Computed values

Within r2SCAN meta-GGA, dysprosium hexacyanocobaltate (DyCo(CN)6) in P63/mmc, no. 194 is found to have a one-dimensional rms displacement of Dy atoms at 298 K of 0.086 Å, a one-dimensional rms displacement of Co atoms at 298 K of 0.087 Å, a one-dimensional rms displacement of C atoms at 298 K of 0.123 Å and a one-dimensional rms displacement of N atoms at 298 K of 0.165 Å. Within r2SCAN meta-GGA, RbNa2AuO2 in Pnnm is found to have a one-dimensional rms displacement of Rb atoms at 298 K of 0.154 Å, a one-dimensional rms displacement of Na atoms at 298 K of 0.137 Å, a one-dimensional rms displacement of Au atoms at 298 K of 0.110 Å and a one-dimensional rms displacement of O atoms at 298 K of 0.128 Å. Within r2SCAN meta-GGA, BaPdSi3 in I4mm is found to have a one-dimensional rms displacement of Ba atoms at 298 K of 0.081 Å, a one-dimensional rms displacement of Pd atoms at 298 K of 0.079 Å and a one-dimensional rms displacement of Si atoms at 298 K of 0.094 Å. sodium monouranate (Na2UO4) in Pbam, no. 55 was studied in r2SCAN meta-GGA, where its one-dimensional rms displacement of Na atoms at 298 K equals 0.115 Å, its one-dimensional rms displacement of U atoms at 298 K equals 0.073 Å and its one-dimensional rms displacement of O atoms at 298 K equals 0.101 Å. Within r2SCAN+U, iron oxyfluoride (FeOF) in Pmn21, no. 31 is found to have a one-dimensional rms displacement of Fe atoms at 298 K of 0.069 Å, a one-dimensional rms displacement of O atoms at 298 K of 0.080 Å and a one-dimensional rms displacement of F atoms at 298 K of 0.094 Å. CNb3Si in Cmcm, no. 63 was studied in r2SCAN meta-GGA, where its one-dimensional rms displacement of Nb atoms at 298 K equals 0.055 Å, its one-dimensional rms displacement of Si atoms at 298 K equals 0.062 Å and its one-dimensional rms displacement of C atoms at 298 K equals 0.063 Å. Within r2SCAN+U, Ba2FeInO5 in Imma, no. 74 is found to have a one-dimensional rms displacement of Ba atoms at 298 K of 0.086 Å, a one-dimensional rms displacement of Fe atoms at 298 K of 0.070 Å, a one-dimensional rms displacement of In atoms at 298 K of 0.069 Å and a one-dimensional rms displacement of O atoms at 298 K of 0.106 Å. LiH2C5O4 in P-1, no. 2 was studied in r2SCAN meta-GGA, where its one-dimensional rms displacement of Li atoms at 298 K equals 0.142 Å, its one-dimensional rms displacement of H atoms at 298 K equals 0.181 Å, its one-dimensional rms displacement of C atoms at 298 K equals 0.126 Å and its one-dimensional rms displacement of O atoms at 298 K equals 0.156 Å. CuDy2O14S2Te2 in P-1, no. 2 was studied in r2SCAN meta-GGA, where its one-dimensional rms displacement of Dy atoms at 298 K equals 0.077 Å, its one-dimensional rms displacement of Cu atoms at 298 K equals 0.085 Å, its one-dimensional rms displacement of Te atoms at 298 K equals 0.079 Å, its one-dimensional rms displacement of S atoms at 298 K equals 0.080 Å and its one-dimensional rms displacement of O atoms at 298 K equals 0.104 Å. Within r2SCAN meta-GGA, titanium digermanide (TiGe2) in P6222, no. 180 is found to have a one-dimensional rms displacement of Ti atoms at 298 K of 0.065 Å and a one-dimensional rms displacement of Ge atoms at 298 K of 0.075 Å. Within r2SCAN+rVV10, CuLaSb2 in P4/nmm, no. 129 is found to have a one-dimensional rms displacement of La atoms at 298 K of 0.085 Å, a one-dimensional rms displacement of Cu atoms at 298 K of 0.141 Å and a one-dimensional rms displacement of Sb atoms at 298 K of 0.100 Å. Within r2SCAN meta-GGA, EuZrS3 in Pnma is found to have a one-dimensional rms displacement of Eu atoms at 298 K of 0.110 Å, a one-dimensional rms displacement of Zr atoms at 298 K of 0.085 Å and a one-dimensional rms displacement of S atoms at 298 K of 0.098 Å. Mg3ZnO4 in Cmmm was studied in r2SCAN meta-GGA, where its one-dimensional rms displacement of Mg atoms at 298 K equals 0.065 Å, its one-dimensional rms displacement of Zn atoms at 298 K equals 0.068 Å and its one-dimensional rms displacement of O atoms at 298 K equals 0.065 Å. Ba3Fe2O9Te in P63mc, no. 186 was studied in r2SCAN+U, where its one-dimensional rms displacement of Ba atoms at 298 K equals 0.082 Å, its one-dimensional rms displacement of Fe atoms at 298 K equals 0.069 Å, its one-dimensional rms displacement of Te atoms at 298 K equals 0.059 Å and its one-dimensional rms displacement of O atoms at 298 K equals 0.091 Å. Within r2SCAN meta-GGA, pyrochlore yttrium zirconate is found to have a one-dimensional rms displacement of Y atoms at 298 K of 0.095 Å, a one-dimensional rms displacement of Zr atoms at 298 K of 0.063 Å and a one-dimensional rms displacement of O atoms at 298 K of 0.088 Å. Within r2SCAN meta-GGA, TlCuZrS3 in Cmcm is found to have a one-dimensional rms displacement of Tl atoms at 298 K of 0.185 Å, a one-dimensional rms displacement of Cu atoms at 298 K of 0.117 Å, a one-dimensional rms displacement of Zr atoms at 298 K of 0.095 Å and a one-dimensional rms displacement of S atoms at 298 K of 0.096 Å. Within r2SCAN meta-GGA, rhombohedral strontium uranate is found to have a one-dimensional rms displacement of Sr atoms at 298 K of 0.073 Å, a one-dimensional rms displacement of U atoms at 298 K of 0.059 Å and a one-dimensional rms displacement of O atoms at 298 K of 0.081 Å. Within r2SCAN meta-GGA, CoGa5Lu in P4/mmm, no. 123 is found to have a one-dimensional rms displacement of Lu atoms at 298 K of 0.066 Å, a one-dimensional rms displacement of Co atoms at 298 K of 0.071 Å and a one-dimensional rms displacement of Ga atoms at 298 K of 0.088 Å. Within r2SCAN+U, ZnMnSnO4 in P4122 is found to have a one-dimensional rms displacement of Zn atoms at 298 K of 0.083 Å, a one-dimensional rms displacement of Mn atoms at 298 K of 0.079 Å, a one-dimensional rms displacement of Sn atoms at 298 K of 0.065 Å and a one-dimensional rms displacement of O atoms at 298 K of 0.079 Å. Within r2SCAN+rVV10, neodymium diselenide (NdSe2) in P21/c, no. 14 is found to have a one-dimensional rms displacement of Nd atoms at 298 K of 0.088 Å and a one-dimensional rms displacement of Se atoms at 298 K of 0.092 Å. Within r2SCAN meta-GGA, KNaEuNbO5 in P4/nmm is found to have a one-dimensional rms displacement of K atoms at 298 K of 0.162 Å, a one-dimensional rms displacement of Na atoms at 298 K of 0.093 Å, a one-dimensional rms displacement of Eu atoms at 298 K of 0.075 Å, a one-dimensional rms displacement of Nb atoms at 298 K of 0.071 Å and a one-dimensional rms displacement of O atoms at 298 K of 0.101 Å. Cr3B7O13Br in F-43c was studied in r2SCAN+U, where its one-dimensional rms displacement of Cr atoms at 298 K equals 0.078 Å, its one-dimensional rms displacement of B atoms at 298 K equals 0.063 Å, its one-dimensional rms displacement of O atoms at 298 K equals 0.062 Å and its one-dimensional rms displacement of Br atoms at 298 K equals 0.103 Å. Cd2MgS3 in Imm2, no. 44 was studied in r2SCAN meta-GGA, where its one-dimensional rms displacement of Mg atoms at 298 K equals 0.117 Å, its one-dimensional rms displacement of Cd atoms at 298 K equals 0.127 Å and its one-dimensional rms displacement of S atoms at 298 K equals 0.112 Å. Within r2SCAN meta-GGA, O6PbTi2 in C2/m, no. 12 is found to have a one-dimensional rms displacement of Pb atoms at 298 K of 0.074 Å, a one-dimensional rms displacement of Ti atoms at 298 K of 0.067 Å and a one-dimensional rms displacement of O atoms at 298 K of 0.084 Å. Within r2SCAN+rVV10, BaMn2Bi2 in I4/mmm is found to have a one-dimensional rms displacement of Ba atoms at 298 K of 0.135 Å, a one-dimensional rms displacement of Mn atoms at 298 K of 0.122 Å and a one-dimensional rms displacement of Bi atoms at 298 K of 0.114 Å. SrMnAsF in P4/nmm was studied in r2SCAN meta-GGA, where its one-dimensional rms displacement of Sr atoms at 298 K equals 0.092 Å, its one-dimensional rms displacement of Mn atoms at 298 K equals 0.091 Å, its one-dimensional rms displacement of As atoms at 298 K equals 0.088 Å and its one-dimensional rms displacement of F atoms at 298 K equals 0.101 Å. Within r2SCAN meta-GGA, Al2N2O3SiSr in P212121, no. 19 is found to have a one-dimensional rms displacement of Sr atoms at 298 K of 0.090 Å, a one-dimensional rms displacement of Al atoms at 298 K of 0.064 Å, a one-dimensional rms displacement of Si atoms at 298 K of 0.059 Å, a one-dimensional rms displacement of O atoms at 298 K of 0.090 Å and a one-dimensional rms displacement of N atoms at 298 K of 0.077 Å. Within r2SCAN meta-GGA, Ga4Ir4Sr3 in I-43m, no. 217 is found to have a one-dimensional rms displacement of Sr atoms at 298 K of 0.118 Å, a one-dimensional rms displacement of Ir atoms at 298 K of 0.071 Å and a one-dimensional rms displacement of Ga atoms at 298 K of 0.090 Å. Within r2SCAN+rVV10, ordered Hg0.5Cd0.5Te in R3m, no. 160 is found to have a one-dimensional rms displacement of Hg atoms at 298 K of 0.213 Å, a one-dimensional rms displacement of Cd atoms at 298 K of 0.173 Å and a one-dimensional rms displacement of Te atoms at 298 K of 0.157 Å. Ba5Bi3 in P63/mcm, no. 193 was studied in r2SCAN+rVV10, where its one-dimensional rms displacement of Ba atoms at 298 K equals 0.148 Å and its one-dimensional rms displacement of Bi atoms at 298 K equals 0.122 Å. P4Sr3 in Fdd2, no. 43 was studied in r2SCAN+rVV10, where its one-dimensional rms displacement of Sr atoms at 298 K equals 0.098 Å and its one-dimensional rms displacement of P atoms at 298 K equals 0.095 Å. β-zirconium nitride chloride was studied in r2SCAN+rVV10, where its one-dimensional rms displacement of Zr atoms at 298 K equals 0.067 Å, its one-dimensional rms displacement of N atoms at 298 K equals 0.074 Å and its one-dimensional rms displacement of Cl atoms at 298 K equals 0.092 Å.